r²SCAN+DMFT at 600 K, paramagnetic run on vanadium dioxide(M1) (space group P21/c) finished: paramagnet's largest lasting local moment along one axis by DMFT = 1.00 μB
PBEsol+DMFT at 600 K, paramagnetic run on CuO (space group P3121), double counting: following, bands: pbesol, kelvin: 600 finished: paramagnet's largest lasting local moment along one axis by DMFT = 0.85 μB, largest instantaneous local moment along one axis by DMFT = 0.94 μB